Simulation summary

Within r²SCAN, a neutral N vacancy in Ti3GeN2 (space group P63/mmc) is found to have a net moment change per monovacancy (ΔM_vac) of 0.00 μ_B. The neutral U vacancy (V_U) in Cd1 Pt2 U2 (space group P4/mbm, tetragonal) was studied in r²SCAN, where its net moment change per monovacancy (ΔM_vac) equals 2.99 μ_B. Within r²SCAN+rVV10, a neutral Hg vacancy in MgHg2Se3 (space group Imm2) is found to have a net moment change per monovacancy (ΔM_vac) of 0.00 μ_B. Within r²SCAN, the neutral O vacancy (V_O) in 6H-perovskite Ba3InIr2O9 is found to have a net moment change per monovacancy (ΔM_vac) of 2.17 μ_B. Within r²SCAN, the neutral Ni vacancy (V_Ni) in Mo2 Ni3 Pd3 W1 (space group Pbcm, orthorhombic) is found to have a net moment change per monovacancy (ΔM_vac) of 0.00 μ_B. The neutral Sb vacancy (V_Sb) in Rb1 S3 Sb1 (space group P21, monoclinic) was studied in r²SCAN+rVV10, where its net moment change per monovacancy (ΔM_vac) equals 1 μ_B. The neutral Bi vacancy (V_Bi) in Ba2 Bi1 Ga1 O6 (space group Fm-3m, cubic) was studied in r²SCAN, where its net moment change per monovacancy (ΔM_vac) equals 0.00 μ_B. Within r²SCAN, the neutral Cd vacancy (V_Cd) in ordered Hg0.25Cd0.5Zn0.25O (space group P3m1, trigonal) is found to have a net moment change per monovacancy (ΔM_vac) of 0.00 μ_B. The neutral O vacancy (V_O) in Ag4 Be8 O16 Si3 (space group P-3m1, trigonal) was studied in HSE, where its net moment change per monovacancy (ΔM_vac) equals 0.00 μ_B. The neutral S vacancy (V_S) in wurtz-stannite Cu2HgSiS4 was studied in r²SCAN+rVV10, where its net moment change per monovacancy (ΔM_vac) equals 0.00 μ_B. The neutral O vacancy (V_O) in Cd1 Ni2 O6 Te1 (space group R3, rhombohedral) was studied in r²SCAN, where its net moment change per monovacancy (ΔM_vac) equals 0.00 μ_B. Within r²SCAN+rVV10, the neutral Ge vacancy (V_Ge) in ordered Sn0.125Ge0.875Te (space group R3m, rhombohedral) is found to have a net moment change per monovacancy (ΔM_vac) of 0.00 μ_B. Within r²SCAN, the neutral Ti vacancy (V_Ti) in Ge1 Ru1 Ti1 (space group Ima2, orthorhombic) is found to have a net moment change per monovacancy (ΔM_vac) of 0.00 μ_B. The neutral Au vacancy (V_Au) in Au1 K2 Sb1 (space group Cmcm, orthorhombic) was studied in r²SCAN+rVV10, where its net moment change per monovacancy (ΔM_vac) equals 1 μ_B. Within r²SCAN+rVV10, a neutral Ag vacancy in Ag3AsS4 (space group Pmn21) is found to have a net moment change per monovacancy (ΔM_vac) of 0.00 μ_B. The neutral Te vacancy (V_Te) in As2 Ga1 Na1 Sr4 Te3 (space group P21/c, monoclinic) was studied in r²SCAN+rVV10, where its net moment change per monovacancy (ΔM_vac) equals 0.00 μ_B. Within r²SCAN+U, a neutral Mn vacancy in Mn5O8 (space group C2/m) is found to have a net moment change per monovacancy (ΔM_vac) of 3 μ_B. Within r²SCAN+rVV10, the neutral Se vacancy (V_Se) in Hf1 Rb1 Se3 Tl1 (space group P21/m, monoclinic) is found to have a net moment change per monovacancy (ΔM_vac) of 0.96 μ_B.